Calculated properties

formula, symmetry, system, measured, method, result
SrPdCuP2, I-4m2, -, -, r²SCAN, hyperbolic window width 0.15 eV; ⟨ε_2^inter⟩ (800–2500 nm) 7.7
Ba2As2O5, P21/c, at 300 K, -, r²SCAN, κ_ph 1.3 W/m-K; κ_L (isotopically pure) 1.3 W/m-K; κ_ph with boundary scattering for 100 nm grains 1.1 W/m-K; phononic thermal diffusivity 0.69 mm²/s; isochoric heat capacity per unit volume 1.94 MJ/(m³ K); heat-capacity-weighted mean anharmonic linewidth relative to frequency (%) 6.5
RbMnCl3·2H2O, P-1, -, -, r2SCAN+U, 1s-projected electron count per H site in the occupied bands 0.4; band center ε_1s − E_VBM of occupied H states -7.87 eV; 3p-projected electron count per Cl site in the occupied bands 5.7; band center ε_3p − E_VBM of occupied Cl states -1.96 eV
Ag2ZnO2, Ibam, -, -, PBEsol, lowest zone-centre optic mode frequency (negative when imaginary) 51.84 cm-1
manganese ruthenium silicide (MnRuSi2), P21, -, -, r²SCAN, heat of formation -0.50 eV per atom
KBe2BO3F2, R-3c, +4.5% shear strain between [11-20] and [0001], -, r²SCAN, mean nearest-neighbour (NN) spacing 1.585 angstrom; shortest bond length from B to its first coordination sphere 1.369 angstrom; distance from boron to the furthest atom in its first coordination sphere 1.374 angstrom
Ba2LuAsO6, Fm-3m, -, -, HSE06+BSE, refractive index at 589 nm including excitonic effects 2.133
tetragonal copper nitroprusside (FeCuC5N6O), -, -2.4% biaxial strain in the (001) plane, -, r2SCAN+rVV10, maximum spin magnetic moment on a single atom 0.712 μ_B; strain energy 13.80 meV per atom; mean in-plane stress (negative in compression) -5.062 GPa
VSeCl, C2/m, -, -, r2SCAN+rVV10, total magnetic moment per atom 0.67 μB/atom
intermetallic Nb14MoGa, P4/mmm, -, -, r²SCAN, 4d-projected electron count per Nb site in the occupied bands 4.2; E_F-referenced center of mass of the occupied Nb 4d partial DOS -1.78 eV; 4d-projected electron count per Mo site in the occupied bands 5.2; E_F-referenced center of mass of the occupied Mo 4d partial DOS -2.01 eV; 4s-projected electron count per Ga site in the occupied bands 1.1; E_F-referenced center of mass of the occupied Ga 4s partial DOS -7.12 eV
NdB6, Pm-3m, -, "bulk modulus = 205 GPa (single crystal, 200 K, ultrasonic)", r2SCAN+D3, bulk elastic modulus 185 GPa
ThRhH6, R-3m, -, -, r²SCAN, unscreened free-carrier plasma energy ħω_p 3.56 eV; lowest bare plasma energy over all polarisations 3.31 eV; lowest bulk plasmon energy 15.30 eV; interband threshold energy E_ib 0.32 eV; percentage of solar radiation absorbed by an opaque slab 66 %; luminous transmittance T_lum for a 10 nm thin film 73 %